{"formula": "CsMg4SbBi2", "sg": "P4/mmm", "xc": "CAM-B3LYP", "theoretical E_g^dir [eV]": 3.795}
{"formula": "cubic cesium manganese trichloride", "case": "(001) biaxial strain, ε = +3%", "xc": "LDA+U", "maximum local spin moment [Bohr magnetons]": 4.524}
{"formula": "Ga4B2PSb5", "sg": "P3m1", "xc": "r2SCAN", "lowest zone-center optical phonon frequency (negative if imaginary) [cm^-1]": 35.65}
{"formula": "RbCaPuCl6", "sg": "P-31c", "xc": "r²SCAN+rVV10", "size of the spin moment per plutonium atom with spin-orbit interaction included [Bohr magnetons]": 4.55, "net spin moment μ_S from a spin-orbit calculation [μB per formula unit]": 4.86}
{"formula": "RuAg", "sg": "P3m1", "xc": "SevenNet-l3i5 (machine-learned potential)", "V/N [Å³/atom]": 16}
{"formula": "ZrCu2Ge", "sg": "Fm-3m", "xc": "PBEsol", "lowest zone-center optical phonon frequency (negative if imaginary) [cm^-1]": 131.5}
{"formula": "ScZn11Al", "sg": "C2/m", "xc": "r2SCAN", "elastic constant C44 [GPa]": 76.7, "elastic constant C55 [GPa]": 64.9, "elastic constant C66 [GPa]": 63.9, "elastic constant C15 [GPa]": 1.2, "elastic constant C25 [GPa]": -1.2, "elastic constant C35 [GPa]": -0.8}
{"formula": "Y2HfSe5", "sg": "Pnma", "xc": "r²SCAN shifted to the HSE06 gap", "long-wavelength refractive index": 2.97, "electronic dielectric constant": 8.82, "refractive index at a wavelength of 589 nm": 3.34, "birefringence in the long-wavelength limit": 0.054, "Δn at 589 nm": 0.080, "photon energy at which the direct absorption coefficient reaches 1 μm⁻¹ [eV]": 2.06}